First-principles data

formula, symmetry, functional, computed energy band gap [eV]
BaPdAuGe2, P4/nmm, r2SCAN meta-GGA, 0.00